Computed values

At the rMS-RPBEl level, Mn7 Ru1 (#229) (remark: doubtful: the cell isn't fully relaxed) shows a unit cell volume of 184.7 Å³, a number of formula units Z of 2 and a volume per atom of 11.54 Å³.
According to GGA-PBEsol, Na1 O8 S2 Tm1 (#11) has a conventional cell volume of 307.9 Å³, a number of atoms in the cell of 24 and a volume per atom of 12.83 Å³.
According to r2SCAN meta-GGA, Co2 Ge2 Yb1 (#139) has a unit-cell volume of 154.9 Å³ and a number of atoms in the cell of 10.
At the PET-OMAD-S (machine-learned potential) level, Ag3 Ga1 In2 Se6 (#12) shows a conventional cell volume (Z = 2) of 504.3 Å³ and a volume per atom of 21.01 Å³.